Calculated properties

| compound | symmetry | method | result |
|---|---|---|---|
| beta-Mg2P2O7 | C2/m | r2SCAN meta-GGA | unit cell volume 233.4 Å³; number of formula units Z 2 |
| ζ-Nb2O5 | - | r2SCAN meta-GGA | unit cell volume (Z = 4) 338.0 Å³; volume per atom 12.07 Å³ |
| PbSrTa2O6 | P4/mmm | MACE-MPA-0 (machine-learned potential) | unit cell volume (10 atoms) 135.2 Å³ |
| YAlSi | Cmcm | r2SCAN meta-GGA | unit cell volume (Z = 4) 235.0 Å³ |
| Mg-Mn-Al compound Mg14MnAl | P-6m2, #187 | r2SCAN meta-GGA | unit cell volume (Z = 1) 343.7 Å³ |
| Sr2LiAgIn4Si2 | Amm2, #38 | HSE03 | unit cell volume 486.0 Å³; number of formula units Z 2; volume per atom 24.30 Å³ |
| zirconium nitride (Zr3N4) | Fd-3m, #227 | HSE06 hybrid DFT | unit cell volume 754.3 Å³; number of atoms in the cell 56 |
| La5Ge4 | C2/m | PET-OMAD-S (machine-learned potential) | unit cell volume (18 atoms) 483.0 Å³; volume per atom 26.83 Å³ |